Simulation summary

[r2SCAN meta-GGA] LaYO₂(CN₂) (space group P3m1, trigonal): constant-volume heat capacity at 50 K = 21.0 J/(mol K), constant-volume heat capacity at 100 K = 60.9 J/(mol K), constant-volume heat capacity at 200 K = 107.8 J/(mol K), constant-volume heat capacity at 298 K = 129.5 J/(mol K), constant-volume heat capacity at 600 K = 154.7 J/(mol K), constant-volume heat capacity at 1000 K = 165.2 J/(mol K)
[PBEsol+DMFT] HfVZr3S10 (space group P3m1): Sommerfeld parameter γ = 64.83 mJ/(mol K²)
[r2SCAN+U] MnPtF6 (space group R-3): vibrational entropy at 50 K = 19.2 J/(mol K), vibrational entropy at 100 K = 60.0 J/(mol K), vibrational entropy at 200 K = 137.6 J/(mol K), vibrational entropy at 298 K = 198.4 J/(mol K), vibrational entropy at 600 K = 324.0 J/(mol K), vibrational entropy at 1000 K = 422.4 J/(mol K)
[r2SCAN meta-GGA] Y₃Rh₂PdSn₃ (space group P6̄2m, hexagonal): energy above the ground-state hull = 22 meV/atom, cohesive energy E_c = 5.08 eV/atom, density of states at the Fermi energy = 0.39 per eV per atom, bare electronic specific heat coefficient γ = 8.19 mJ/(mol K²), mass per unit volume = 8.15 g/cm³, energy of formation including the spin-orbit interaction = -0.950 eV/atom
[PBEsol+DMFT] PdNi₂InSb (space group P3m1, trigonal): Sommerfeld parameter γ = 8.070 mJ/(mol K²)
[r2SCAN meta-GGA] KCoTaS₃ (space group P2₁/m, monoclinic): energy above the ground-state hull = 18 meV/atom, cohesive energy E_c = 4.87 eV/atom, density of states at the Fermi energy = 0.16 per eV per atom, bare electronic specific heat coefficient γ = 2.34 mJ/(mol K²), mass per unit volume = 5.09 g/cm³, energy of formation including the spin-orbit interaction = -1.136 eV/atom
[PBEsol+DMFT] NiAs-type CoSb(112̄0) surface (space group P6₃/mmc, hexagonal), film 5.7 angstroms in thickness: Sommerfeld parameter γ = 19.342 mJ/(mol K²)
[PBEsol+DMFT] Rh2Ni2Mg3In (space group Fmmm): Sommerfeld parameter γ = 5.368 mJ/(mol K²)
[r2SCAN meta-GGA] Mg₅Al₉ (space group R3̄m, rhombohedral): energy above the ground-state hull = 56 meV/atom, cohesive energy E_c = 2.88 eV/atom, density of states at the Fermi energy = 0.38 per eV per atom, bare electronic specific heat coefficient γ = 12.6 mJ/(mol K²), mass per unit volume = 2.27 g/cm³
[PBEsol+DMFT] TiFe₂In (space group P4/mmm, tetragonal): Sommerfeld parameter γ = 24.116 mJ/(mol K²)
[r2SCAN meta-GGA] SrMg₁₁ (space group I4₁/amd, tetragonal): energy above the ground-state hull = 11 meV/atom, cohesive energy E_c = 1.75 eV/atom, density of states at the Fermi energy = 0.32 per eV per atom, bare electronic specific heat coefficient γ = 8.9 mJ/(mol K²), mass per unit volume = 1.93 g/cm³
[r2SCAN+rVV10] amorphous SnGeAsTe (atomic ratio Sn:Ge:As:Te = 15:35:15:35) (remark: a learned potential made the glass): S_vib(300 K) = 5.35 k_B per atom, zero-point energy per atom = 22.0 meV/atom
[r2SCAN meta-GGA] ZrIn₂Ga (space group I4/mmm, tetragonal): energy above the ground-state hull = 13 meV/atom, cohesive energy E_c = 3.73 eV/atom, density of states at the Fermi energy = 0.27 per eV per atom, bare electronic specific heat coefficient γ = 2.60 mJ/(mol K²), mass per unit volume = 7.86 g/cm³
[r2SCAN meta-GGA] Ti₈AlBi₂ (space group C2/m, monoclinic): energy above the ground-state hull = 48 meV/atom, cohesive energy E_c = 4.34 eV/atom, density of states at the Fermi energy = 0.52 per eV per atom, bare electronic specific heat coefficient γ = 13.5 mJ/(mol K²), mass per unit volume = 6.67 g/cm³, energy of formation including the spin-orbit interaction = -0.179 eV/atom
[r2SCAN meta-GGA] Mn₂Pd₅Pt (space group Pbam, orthorhombic): energy above the ground-state hull = 2 meV/atom, cohesive energy E_c = 4.47 eV/atom, density of states at the Fermi energy = 0.83 per eV per atom, bare electronic specific heat coefficient γ = 15.68 mJ/(mol K²), mass per unit volume = 11.69 g/cm³, energy of formation including the spin-orbit interaction = -0.382 eV/atom
[r2SCAN+U] NiCoMnF₆ (space group P4₂nm, tetragonal): constant-volume heat capacity at 50 K = 31.5 J/(mol K), constant-volume heat capacity at 100 K = 90.9 J/(mol K), constant-volume heat capacity at 200 K = 163.8 J/(mol K), constant-volume heat capacity at 298 K = 191.7 J/(mol K), constant-volume heat capacity at 600 K = 215.1 J/(mol K), constant-volume heat capacity at 1000 K = 221.4 J/(mol K)
[r2SCAN meta-GGA] Sr₂Pt₃InSi₄ (space group P4̄m2, tetragonal): energy above the ground-state hull = 36 meV/atom, cohesive energy E_c = 4.99 eV/atom, density of states at the Fermi energy = 0.35 per eV per atom, bare electronic specific heat coefficient γ = 8.3 mJ/(mol K²), mass per unit volume = 8.55 g/cm³, energy of formation including the spin-orbit interaction = -0.805 eV/atom
[r2SCAN meta-GGA] Y₃ZnGa₂ (space group P4/mmm, tetragonal): energy above the ground-state hull = 64 meV/atom, cohesive energy E_c = 3.83 eV/atom, density of states at the Fermi energy = 0.48 per eV per atom, bare electronic specific heat coefficient γ = 6.84 mJ/(mol K²), mass per unit volume = 5.76 g/cm³
[r2SCAN meta-GGA] Hf₂RhIrGe₂ (space group Pmc2₁, orthorhombic): energy above the ground-state hull = 0.0 meV/atom, cohesive energy E_c = 6.43 eV/atom, density of states at the Fermi energy = 0.62 per eV per atom, bare electronic specific heat coefficient γ = 8.76 mJ/(mol K²), mass per unit volume = 13.47 g/cm³, energy of formation including the spin-orbit interaction = -0.918 eV/atom
[r2SCAN meta-GGA] SrRu2Al2B (space group P4/mmm): energy above the ground-state hull = 58 meV/atom, cohesive energy E_c = 5.15 eV/atom, density of states at the Fermi energy = 0.37 per eV per atom, bare electronic specific heat coefficient γ = 5.22 mJ/(mol K²), mass per unit volume = 5.76 g/cm³
[r2SCAN+rVV10] Al₂SbAs (space group I4̄2d, tetragonal): vibrational entropy at 50 K = 13.2 J/(mol K), vibrational entropy at 100 K = 38.8 J/(mol K), vibrational entropy at 200 K = 84.0 J/(mol K), vibrational entropy at 298 K = 118.0 J/(mol K), vibrational entropy at 600 K = 183.6 J/(mol K), vibrational entropy at 1000 K = 233.6 J/(mol K)
[r2SCAN meta-GGA] Ca₂PdSi (space group Amm2, orthorhombic): energy above the ground-state hull = 67 meV/atom, cohesive energy E_c = 3.89 eV/atom, density of states at the Fermi energy = 0.54 per eV per atom, bare electronic specific heat coefficient γ = 5.08 mJ/(mol K²), mass per unit volume = 3.60 g/cm³
[r2SCAN+rVV10] Cu2PdBr8 (space group C2/m): energy above the ground-state hull = 104 meV/atom, cohesive energy E_c = 2.49 eV/atom, density of states at the Fermi energy = 0.37 per eV per atom, bare electronic specific heat coefficient γ = 9.6 mJ/(mol K²), mass per unit volume = 4.59 g/cm³
[PBEsol+DMFT] RhTeS₂ (space group C2/m, monoclinic): Sommerfeld parameter γ = 2.764 mJ/(mol K²)